{"formula": "NpHIBr", "sg": "R3m, rhombohedral", "xc": "r2SCAN+rVV10", "exfoliation energy [meV/Å²]": 14.2, "exfoliation energy [meV/atom]": 50, "layer step in vacuum level [eV]": 0.26}
{"formula": "Zn2CaCl6", "sg": "C2/m, monoclinic", "xc": "r2SCAN+rVV10", "exfoliation energy [meV/Å²]": 10.9, "exfoliation energy [meV/atom]": 29, "exfoliation energy from a better stacking [meV/Å²]": 12.7, "layer ionisation energy [eV]": 7.97}
{"formula": "TaTeSe", "sg": "P3m1, trigonal", "xc": "r2SCAN+rVV10", "exfoliation energy [meV/Å²]": 24.5, "exfoliation energy [meV/atom]": 91, "layer states at Fermi level [per eV per atom]": 0.59, "layer step in vacuum level [eV]": 0.48, "layer net moment [μB per formula unit]": 0.42}
{"formula": "Zr2GeSiTe2", "sg": "P-4m2", "xc": "r2SCAN+rVV10", "exfoliation energy [meV/Å²]": 29.0, "exfoliation energy [meV/atom]": 67, "layer states at Fermi level [per eV per atom]": 0.23, "layer work function [eV]": 4.85, "layer thickness between outermost nuclei [Å]": 7.02}
{"formula": "Bi2MnTe4 (manganese bismuth telluride)", "sg": "R-3m, rhombohedral", "xc": "r2SCAN+rVV10", "exfoliation energy [meV/Å²]": 18.6, "exfoliation energy [meV/atom]": 43, "layer ionisation energy [eV]": 5.06}
{"formula": "TaS2", "sg": "C2/m", "xc": "r2SCAN+rVV10", "exfoliation energy [meV/Å²]": 23.8, "exfoliation energy [meV/atom]": 78, "layer states at Fermi level [per eV per atom]": 0.37, "layer work function [eV]": 5.32, "layer thickness between outermost nuclei [Å]": 3.12}
{"formula": "orthorhombic germanium monosulfide", "xc": "r2SCAN+rVV10", "exfoliation energy [meV/Å²]": 29.7, "depth of a free layer's highest filled level below the vacuum's [eV]": 5.33, "net moment of a free layer [μB per nm²]": 0, "calculated excess of a free layer's least direct gap over its band gap [eV]": 0.00, "calculated excess of a free layer's band gap over the crystal's [eV]": 0.68}
{"formula": "Cr2MnO8", "sg": "P-3, trigonal", "xc": "r2SCAN+rVV10", "exfoliation energy [meV/Å²]": 18.6}
{"formula": "SiTeS", "sg": "P21/c, monoclinic", "xc": "r2SCAN+rVV10", "exfoliation energy [meV/Å²]": 13.4, "depth of a free layer's highest filled level below the vacuum's [eV]": 5.867, "net moment of a free layer [μB per nm²]": 0, "calculated excess of a free layer's least direct gap over its band gap [eV]": 0.01, "calculated excess of a free layer's band gap over the crystal's [eV]": 0.22}
{"formula": "GaBiSe3", "sg": "Ama2, orthorhombic", "xc": "r2SCAN+rVV10", "exfoliation energy [meV/Å²]": 13.0, "exfoliation energy [meV/atom]": 34, "exfoliation energy from a better stacking [meV/Å²]": 16.0}
{"formula": "CuPSe2", "sg": "P21/c", "xc": "r2SCAN+rVV10", "exfoliation energy [meV/Å²]": 17.9}
{"formula": "CaSbSe2F", "sg": "P4/nmm", "xc": "r2SCAN+rVV10", "exfoliation energy [meV/Å²]": 28.9, "exfoliation energy [meV/atom]": 46, "layer work function [eV]": 4.61, "layer thickness between outermost nuclei [Å]": 11.02, "layer strain when freed [%]": -0.2}